DFT results

alpha-lead(II) oxide, silver atom occupying a lead lattice site (AgPb), 12.5% Ag-doped
functional: RS-DDH
remark: doubtful
calculated largest Eg near the Fermi energy: 1.596 eV
experiment: undoped PbO (tetragonal, P4/nmm): band gap = 1.9 eV (indirect)

hexagonal NdPdSb (P63/mmc)
functional: DFT (r2SCAN)
absorptive part of the interband relative permittivity at 3 eV: 13
absorptive part of the interband relative permittivity at 5 eV: 8.8

monoclinic IGZO (InGaZnO4) (P2/m), calcium diffusing interstitially, ordered crystalline, doubly positive
functional: DFT (r2SCAN)
migration barrier Em in the [0 1 0] direction: 1.50 eV
upper-bound migration barrier for 2D percolation within the (1 0 -1) plane: 1.79 eV
upper bound for the barrier height of long-range 3-D migration: 2.01 eV

AcOI (P4/nmm)
functional: r2SCAN+rVV10
principal component of the electric field gradient at the actinium site: 26.4 ×10²¹ V/m²
electric field gradient asymmetry η at the actinium nucleus: 0.00
principal component of the electric field gradient at the oxygen site: 0.31 ×10²¹ V/m²
electric field gradient asymmetry η at the oxygen nucleus: 0.00
O NQCC (absolute value): 0.191 MHz
max. NQR freq. (O): 0.057 MHz